First-principles data

When tetragonal Au2NiZn (space group P4/mmm) is calculated with HSE06, the cell volume V (4 atoms) is 59.10 Å³.

When Sn5C3 (space group I-42m) is calculated with r2SCAN, the unit cell volume (16 atoms) is 320.5 Å³.

When cubic BeCo2Si (space group Fm-3m) is calculated with PBEsol, the unit-cell volume is 149.4 Å³ and the number of atoms in the cell is 16.

We ran r2SCAN on orthorhombic MoRu5 (space group Cmmm) and found that its conventional cell volume (12 atoms) is 167.2 Å³.

We ran PBEsol on cubic Cl6GaInK2 (space group Fm-3m) and found that its cell volume V is 1146 Å³ and its number of atoms in the cell is 40.

When Cd3Hg2Te5 (space group I-4m2) is calculated with MS2, the cell volume is 689.6 Å³, the number of formula units Z is 2 and the volume per atom is 34.48 Å³.

We ran MACE-MPA-0 (machine-learned potential) on trigonal CGeSnV (space group P3m1) and found that its cell volume V (Z = 2) is 144.8 Å³.

When orthorhombic Cu2GeSeTe2 (space group Imm2) is calculated with PBEsol, the unit cell volume (12 atoms) is 294.6 Å³.

We ran HSE06 on monoclinic AsB4P2Sb (space group Pm) and found that its unit-cell volume is 215.5 Å³ and its number of formula units Z is 2.

We ran PBEsol on Ta3VO10 (space group Amm2) and found that its conventional cell volume is 456.1 Å³, its number of atoms in the cell is 28 and its volume per atom is 16.29 Å³.

We ran BLYP on Ti2AlB (space group P63/mmc) and found that its unit cell volume is 126.6 Å³ and its number of formula units Z is 2.

When tetragonal Au3Mg4Ru (space group P4/mmm) is calculated with BEEF-vdW, the unit-cell volume (Z = 1) is 141.5 Å³.

We ran PET-MAD-S 1.6 (machine-learned potential) on tetragonal CaSrTe4 (space group P4/nbm) and found that its conventional cell volume is 398.2 Å³, its number of formula units Z is 2 and its volume per atom is 33.18 Å³.

We ran r²SCAN+rVV10 on monoclinic Ge2Se3Sn2Te (space group Pm) and found that its unit cell volume is 215.7 Å³ and its number of formula units Z is 1.

We ran r2SCAN on rhombohedral In5PSb4 (space group R3m) and found that its unit cell volume (hexagonal axes) is 997.5 Å³ and its number of atoms in the cell is 30.

We ran r²SCAN+rVV10 on orthorhombic CoIn2 (space group Fddd) and found that its unit cell volume is 872.6 Å³ and its number of formula units Z is 16.

When tetragonal Ca2O4Sr (space group I4/mmm) is calculated with r2SCAN, the cell volume V is 197.7 Å³ and the number of atoms in the cell is 14.

When orthorhombic antiperovskite Ca3OSi (space group Pnma) is calculated with PBEsol, the cell volume V (20 atoms) is 406.7 Å³.

When CuAl2-type iron digermanide is calculated with optB88-vdW, the unit cell volume is 173.2 Å³, the number of formula units Z is 4 and the volume per atom is 14.43 Å³.

When rhombohedral Co3Ir2Si10 (space group R-3m) is calculated with PBEsol, the unit cell volume (hexagonal axes, 45 atoms) is 609.8 Å³.

We ran r²SCAN+rVV10 on tetragonal Br5ClCs2Ru (space group I4mm) and found that its volume of the unit cell is 582.5 Å³, its number of atoms in the cell is 18 and its volume per atom is 32.36 Å³.

We ran r²SCAN+U+rVV10 on hexagonal I6MnTc (space group P-62m) and found that its cell volume V (16 atoms) is 581.3 Å³ and its volume per atom is 36.33 Å³.

When cubic In2Mg6N (space group Fm-3m) is calculated with PBEsol, the cell volume is 686.4 Å³ and the number of atoms in the cell is 36.

We ran r²SCAN+rVV10 on orthorhombic KCaBr3 (potassium calcium bromide) (space group Cmcm) and found that its cell volume is 627.8 Å³ and its number of formula units Z is 4.